Calculated properties

CeAsTe (I4/mmm); r2SCAN+rVV10; distance to the convex hull: 28 meV atom⁻¹; crystal binding energy relative to isolated atoms: 4.69 eV per atom; DOS at the Fermi level: 0.74 per eV per atom; unrenormalised electronic heat capacity coefficient: 5.25 mJ/(mol K²); ρ: 7.17 g/cm^3; formation energy per atom including spin-orbit coupling: -1.386 eV per atom
amorphous Co₇₉Fe₁₁Y₁₀ alloy; r2SCAN (remark: a learned potential made the glass); vibrational entropy at 300 K: 3.79 k_B per atom; ZPVE: 33.9 meV atom⁻¹
In₂Sn₂Bi₃ (Cmmm); r2SCAN+rVV10; distance to the convex hull: 100 meV atom⁻¹; crystal binding energy relative to isolated atoms: 2.76 eV per atom; DOS at the Fermi level: 0.59 per eV per atom; unrenormalised electronic heat capacity coefficient: 9.66 mJ/(mol K²); ρ: 8.77 g/cm^3; formation energy per atom including spin-orbit coupling: 0.073 eV per atom
CaRh₃Sn₂ (P6/mmm); r2SCAN; distance to the convex hull: 30 meV atom⁻¹; crystal binding energy relative to isolated atoms: 4.73 eV per atom; DOS at the Fermi level: 0.41 per eV per atom; unrenormalised electronic heat capacity coefficient: 5.82 mJ/(mol K²); ρ: 8.22 g/cm^3; formation energy per atom including spin-orbit coupling: -0.569 eV per atom
V2O5 (Pnma); r2SCAN+rVV10; heat capacity at constant volume (50 K): 19.6 J/(mol K); heat capacity at constant volume (100 K): 51.1 J/(mol K); heat capacity at constant volume (200 K): 96.6 J/(mol K); heat capacity at constant volume (298 K): 123.2 J/(mol K); heat capacity at constant volume (600 K): 156.1 J/(mol K); heat capacity at constant volume (1000 K): 167.3 J/(mol K) [lab value: V2O5 (Pmmn): heat capacity 127.7 J/(mol K) (298 K)]
amorphous Si84B16 oxide; r2SCAN+rVV10 (remark: a learned potential made the glass); vibrational entropy at 300 K: 1.67 k_B per atom; ZPVE: 109 meV atom⁻¹
PtCu (Pmmn); r2SCAN; lowest zone-centre optic mode frequency (negative when imaginary): 78.14 1/cm; coefficient of linear expansion at 300 K averaged over the three principal axes: 11.04 10⁻⁶/K; macroscopic Grüneisen parameter at 300 K: 2.357; Cp at 300 K: 50.00 J/(mol K); entropy (298.15 K): 74.88 J/(mol K)
LiBaCu₂P₂ (P3̄m1); r2SCAN; distance to the convex hull: 21 meV atom⁻¹; crystal binding energy relative to isolated atoms: 3.73 eV per atom; DOS at the Fermi level: 0.41 per eV per atom; unrenormalised electronic heat capacity coefficient: 5.76 mJ/(mol K²); ρ: 5.23 g/cm^3
SnTe (Pnma); r2SCAN+rVV10; phonon contribution to the entropy (T = 50 K): 22.8 J/(mol K); phonon contribution to the entropy (T = 100 K): 48.8 J/(mol K); phonon contribution to the entropy (T = 200 K): 80.6 J/(mol K); phonon contribution to the entropy (T = 298 K): 100.0 J/(mol K); phonon contribution to the entropy (T = 600 K): 134.6 J/(mol K); phonon contribution to the entropy (T = 1000 K): 160.0 J/(mol K) [lab value: SnTe (Fm-3m): standard entropy 98.7 J/(mol K) (298 K)]
wurtz-kesterite Li₂CoSnS₄; r2SCAN; heat capacity at constant volume (50 K): 40.8 J/(mol K); heat capacity at constant volume (100 K): 90.4 J/(mol K); heat capacity at constant volume (200 K): 152.0 J/(mol K); heat capacity at constant volume (298 K): 175.2 J/(mol K); heat capacity at constant volume (600 K): 192.8 J/(mol K); heat capacity at constant volume (1000 K): 196.8 J/(mol K)
HfRhZn₂ (Cmm2); PBEsol+DMFT; Sommerfeld parameter γ: 5.940 mJ/(mol K²)
VNbWRu₃ (P4mm), with the lattice vectors of TaNbWRu₃; PBEsol+DMFT; Sommerfeld parameter γ: 14.148 mJ/(mol K²)
Rb₃SeS₄ (C2/m); r2SCAN+rVV10; distance to the convex hull: 107 meV atom⁻¹; crystal binding energy relative to isolated atoms: 3.00 eV per atom; DOS at the Fermi level: 0.33 per eV per atom; unrenormalised electronic heat capacity coefficient: 6.24 mJ/(mol K²); ρ: 2.99 g/cm^3
Fe3Pd (Fm-3m); r2SCAN; distance to the convex hull: 84 meV atom⁻¹; crystal binding energy relative to isolated atoms: 4.51 eV per atom; DOS at the Fermi level: 0.61 per eV per atom; unrenormalised electronic heat capacity coefficient: 5.80 mJ/(mol K²); ρ: 8.82 g/cm^3
AlB2-type TiB₂ (P6/mmm); PBEsol+DMFT; Sommerfeld parameter γ: 1.074 mJ/(mol K²) [lab value: Sommerfeld coefficient 1.08 mJ/(mol K²)]
HfTiN (P3m1); r2SCAN; distance to the convex hull: 65 meV atom⁻¹; crystal binding energy relative to isolated atoms: 6.63 eV per atom; DOS at the Fermi level: 0.84 per eV per atom; unrenormalised electronic heat capacity coefficient: 5.97 mJ/(mol K²); ρ: 9.52 g/cm^3; formation energy per atom including spin-orbit coupling: -1.350 eV per atom
Lu₃AlN (Pm3̄m); PET-OMAD-S (machine-learned potential); lowest zone-centre optic mode frequency (negative when imaginary): 93.87 1/cm; coefficient of linear expansion at 300 K averaged over the three principal axes: 9.485 10⁻⁶/K; macroscopic Grüneisen parameter at 300 K: 1.392; Cp at 300 K: 114.75 J/(mol K); entropy (298.15 K): 172.15 J/(mol K)
a-TiO₂-PbO (41 mol% PbO, balance TiO₂); r2SCAN+rVV10 (remark: a learned potential made the glass); vibrational entropy at 300 K: 2.85 k_B per atom; ZPVE: 62.6 meV atom⁻¹
Na₄NiTeO₆ (P1̄); r2SCAN+U; phonon contribution to the entropy (T = 50 K): 11 J/(mol K); phonon contribution to the entropy (T = 100 K): 50 J/(mol K); phonon contribution to the entropy (T = 200 K): 148 J/(mol K); phonon contribution to the entropy (T = 298 K): 234 J/(mol K); phonon contribution to the entropy (T = 600 K): 418 J/(mol K); phonon contribution to the entropy (T = 1000 K): 564 J/(mol K)
Hf₅Co₄Zn (P4/mmm), (110)-oriented surface, film 6.7 angstroms in thickness; PBEsol+DMFT; Sommerfeld parameter γ: 21.30 mJ/(mol K²)
Sr2PdGe2 (C2/m); r2SCAN; distance to the convex hull: 34 meV atom⁻¹; crystal binding energy relative to isolated atoms: 3.82 eV per atom; DOS at the Fermi level: 0.51 per eV per atom; unrenormalised electronic heat capacity coefficient: 6.00 mJ/(mol K²); ρ: 5.47 g/cm^3
K₃LaTh₂Te₆ (C2/m); r2SCAN+rVV10; distance to the convex hull: 34 meV atom⁻¹; crystal binding energy relative to isolated atoms: 4.39 eV per atom; DOS at the Fermi level: 0.59 per eV per atom; unrenormalised electronic heat capacity coefficient: 16.6 mJ/(mol K²); ρ: 5.63 g/cm^3; formation energy per atom including spin-orbit coupling: -1.491 eV per atom
Fe₂CoInN (P4/mmm); r2SCAN; distance to the convex hull: 161 meV atom⁻¹; crystal binding energy relative to isolated atoms: 4.24 eV per atom; DOS at the Fermi level: 0.44 per eV per atom; unrenormalised electronic heat capacity coefficient: 5.25 mJ/(mol K²); ρ: 8.54 g/cm^3
δ-Pd₂Al₃; r2SCAN, harmonic; high-to-low edge ratio of the lowest-lying vibrational band gap at the r2SCAN level (1 if no gap opens): 1.04; r2SCAN-calculated energy of zero-point motion: 39.5 meV atom⁻¹; vibrational contribution to the entropy at 298 K using the r²SCAN functional: 138.5 J/(mol K)